Simulation summary

Calculations on intermetallic NbPdCu4 (space group F-43m, No. 216) with DFT (r2SCAN) yield a reflectance (450 nm) of 54 %, a reflectance (550 nm) of 55 %, a reflectance (633 nm) of 51 % and a reflectance (650 nm) of 52 %.
With r2SCAN with HSE06 band edges, we obtain for V_Sr in beta-SrCN2 (space group R-3m, No. 166) (remark: further charges may be stable) a zero phonon line (electron capture at charge -1) of 2.55 eV, a relaxation energy (electron capture at charge -1) of 0.83 eV, a mean phonon energy (electron capture at charge -1) of 50 meV, a lower bound on the Huang Rhys factor (electron capture at charge -1) of 16.5, a classical barrier to nonradiative capture (electron capture at charge -1) of 0.90 eV and an emission peak if radiative (electron capture at charge -1) of 1.72 eV.
With r2SCAN shifted to the HSE06 gap, we obtain for sodium lead rhodium fluoride (Na2PbRhF8) (space group P2/m, No. 10) a refractive index at long wavelengths of 1.67, an electronic permittivity of 2.80, a refractive index at 589 nm of 1.54, a birefringence at long wavelengths of 0.064, a birefringence at 589 nm of 0.120 and an onset of direct absorption at 1 per μm of 1.65 eV.
Calculations on bismuth gallium chromium oxide (BiGaCrO6) (space group P42nm, No. 102) with DFT (r2SCAN) yield a shear modulus of 79.1 GPa, a Young's modulus of 210 GPa, a Poisson ratio of 0.33, a density of 7.19 g/cm³, a hydrostatic bulk modulus of 200 GPa and a universal anisotropy index of 1.7.
Calculations on NbWGeSi3 (space group P4/mmm, No. 123) with hybrid DFT (HSE06) yield a computed band gap of 0.0 eV.
Calculations on lanthanum iridium copper arsenide (La2Ir4CuAs3) (space group P-4m2, No. 115) with DFT (r2SCAN) yield a mean Bader charge (La) of 1.63 e, a mean Bader charge (Ir) of -0.76 e, a mean Bader charge (Cu) of 0.12 e and a mean Bader charge (As) of -0.11 e.
With DFT (r2SCAN), we obtain for Nb3AlN (space group Cmcm) a unscreened plasma energy of free electrons of 3.89 eV, a least unscreened plasma energy over polarisations of 3.16 eV, a lowest plasmon of 19.68 eV, a sunlight absorbed by an opaque piece of 42 %, a daylight through a 10 nm film of 18 % and a width of hyperbolic range of 0.00 eV.
With hybrid DFT (HSE06), we obtain for Zr_In–C_O in cubic In2O3 (remark: C_O–Zr_In(+7) may not be converged; C_O(+6) may not be converged) a binding energy (positive if they attract) (Fermi level at the host's own trapped hole's level) of -2.27 eV.
With DFT (r2SCAN), we obtain for CrTeS (space group F-43m, No. 216) (for T = 600 K) a cubic forces at classical thermal displacements percent of harmonic of 28, a four phonon percent of heat carrying phonons scattering of 15 and a tunnelling percent of conductivity of 21.
With r2SCAN+rVV10, we obtain for Rb2Hg2SnBr8 (space group C2/m) an energy above hull of 83 meV/atom, a cohesive energy of 2.46 eV/atom, a density of 5.08 g/cm³ and a formation energy with spin-orbit coupling of -1.032 eV/atom.
With r2SCAN+rVV10, we obtain for a Fm-3m Xe(100)/Fm-3m Tl2PtCl6(100) stack a work of separation of 0.0891 J/m², a shortest distance across of 3.89 Å and an interface dipole of -0.0665 eV.
Calculations on Au3Ba6Sb2As (space group C2/m, No. 12) (C2/m ordered phase) with PET-OMat-S (machine-learned potential) yield a formation energy of -0.9 eV/atom.
Calculations on V_K in potassium bismuth sulfide (KBiS2) (space group R-3m, No. 166) (at the chemical potential limit most favorable to the defect) with r2SCAN+rVV10 with HSE06 band edges yield a formation energy with Fermi level in mid gap of 0.31 eV.
With DFT (r2SCAN), we obtain for ScNiIrZn (space group Pmmm) a mean Bader basin volume (Sc) of 9.3 Å³, a mean Bader basin volume (Ni) of 14.1 Å³, a mean Bader basin volume (Ir) of 20.9 Å³ and a mean Bader basin volume (Zn) of 12.4 Å³.
Calculations on Im-3m Cs(110) on Fd-3m Bi2Ru2O7(110) with r2SCAN+rVV10 yield a shortest distance across of 2.70 Å.
Calculations on C6H12O2 (space group P-1, No. 2) with r2SCAN+rVV10 yield a distance to the next valence band of 0.00 eV.
Calculations on francium platinum oxide (Fr3Pt2O4) (space group Cmcm, No. 63) with DFT (r2SCAN) yield an energy above hull of 0.0 meV/atom, a density of 8.93 g/cm³ and a formation energy with spin-orbit coupling of -1.132 eV/atom.
With DFT (r2SCAN), we obtain for ruthenium indium phosphide (Ru2InP) (space group Pmmn, No. 59) an interband ε2 (0.5 eV) of 21, an interband ε2 (0.75 eV) of 23, an interband ε2 (1 eV) of 20, an interband ε2 (1.25 eV) of 17, an interband ε2 (1.5 eV) of 18 and an interband ε2 (2 eV) of 12.
With DFT (r2SCAN), we obtain for intermetallic Ba3AuZn3 (space group C2/m, No. 12) a states at the Fermi level of 0.77 per eV per atom.
With DFT (r2SCAN), we obtain for Sn2Ti4CP (space group P-3m1, No. 164) a computed band gap with spin-orbit coupling of 0.00 eV.
With DFT (r2SCAN), we obtain for intermetallic Sc3Ni2Ga (space group P4/mmm, No. 123) an absorption of a small sphere in water (400 to 700 nm) of 16 μm²/μm³ and an absorption of a small sphere in water (700 to 1350 nm) of 9.1 μm²/μm³.
Calculations on ScBiO3 (space group C2/m) with DFT (r2SCAN) yield a hole mass (harmonic mean over directions) of 1.915 m_e.
With r2SCAN+rVV10 with HSE06 band edges, we obtain for F_Se in cesium thulium zinc selenide (CsTmZnSe3) (space group Cmcm, No. 63) (8f (0, 0.38, 0.56), growth conditions giving the lowest defect formation energy) a formation energy with Fermi level at valence band top (charge +1) of -0.23 eV, a formation energy with Fermi level at valence band top (charge 0) of 1.98 eV and a formation energy with Fermi level at valence band top (charge -1) of 3.95 eV.
Calculations on strontium palladium zirconium oxide (Sr2PdZrO6) (space group P21/c, No. 14) with DFT (r2SCAN) yield an electron mass (normal to the ab plane) of 0.39 m_e, an electron mass (along a) of 0.56 m_e and an electron mass (along b) of 0.57 m_e.